1. wurtzite CdSe: PET-OMat-S (machine-learned potential) cell volume 119.6 Å³, number of formula units Z 2
2. cubic MoSb [Pm-3m]: r2SCAN meta-GGA unit-cell volume (Z = 1) 36.05 Å³
3. monoclinic Na2AlScTeSe3 [C2/m]: HSE06 hybrid DFT unit cell volume (Z = 4) 759.3 Å³
4. monoclinic Ta3Mo [P2/m]: DFT-LDA unit-cell volume 66.34 Å³, number of atoms in the cell 4, volume per atom 16.59 Å³
5. rhombohedral Ga5As3Sb2 [R3m]: SevenNet-0 (machine-learned potential) unit-cell volume (hexagonal axes) 782.8 Å³, number of atoms in the cell 30, volume per atom 26.09 Å³
6. trigonal KRuAlH6 [P312]: r2SCAN meta-GGA conventional cell volume (Z = 1) 101.9 Å³, volume per atom 11.32 Å³
7. tetragonal Ti3MoWRh [I4/mmm]: SG4 volume of the conventional unit cell 362.3 Å³, number of atoms in the cell 24
8. cubic ZrGe [F-43m]: PET-OMAD-S (machine-learned potential) unit cell volume (Z = 4) 220.2 Å³
9. orthorhombic ScInAlN3 [Imm2]: PET-OMAD-S (machine-learned potential) unit cell volume 129.0 Å³, number of formula units Z 2
10. tetragonal Zr5MoSi4 [P4/m]: HISS unit cell volume (10 atoms) 176.7 Å³
11. wurtzite ZnO [P63mc]: PET-MAD-S 1.6 (machine-learned potential) volume of the conventional unit cell 47.21 Å³, number of atoms in the cell 4, volume per atom 11.80 Å³
12. Ba4SeTe3 [Cmmm]: LAK volume of the unit cell 699.3 Å³, number of formula units Z 2
13. hexagonal ZrCoSn [P-62m]: r2SCAN meta-GGA cell volume (9 atoms) 158.8 Å³
14. tetragonal Ru2CoCuAl8 [P4/mmm]: DFT (PBE) volume of the unit cell (12 atoms) 197.4 Å³, volume per atom 16.45 Å³
15. shandite Ni3Sn2S2: r2SCAN meta-GGA unit cell volume (hexagonal axes) 342.3 Å³, number of atoms in the cell 21, volume per atom 16.30 Å³
16. trigonal ScCuS2 [P3m1]: DFT (PBEsol) unit cell volume 70.24 Å³, number of formula units Z 1
17. CaPbAl4Te8 [P422]: DFT (PBE) volume of the unit cell 456.0 Å³, number of formula units Z 1
18. ScCuSi [P63/mmc]: r2SCAN meta-GGA cell volume V (6 atoms) 95.34 Å³
19. Cs2C12Te3 [P2/m]: r²SCAN+rVV10 volume of the unit cell (Z = 2) 723.2 Å³
20. monoclinic TaSn3S5Se3 [Pm]: rVV10 cell volume 297.8 Å³, number of formula units Z 1
21. tetragonal Ta3In [P4/mmm]: DFT (PBEsol) unit cell volume 73.44 Å³, number of formula units Z 1
22. trigonal Ti5VC4 [P-3m1]: DFT (PBEsol) unit cell volume (10 atoms) 117.3 Å³, volume per atom 11.73 Å³
23. Sn2S3Se [P3m1]: DFT-LDA conventional cell volume 133.3 Å³, number of atoms in the cell 6
24. Cu2NiSn [Fm-3m]: r²SCAN+D3 volume of the conventional unit cell 211.5 Å³, number of atoms in the cell 16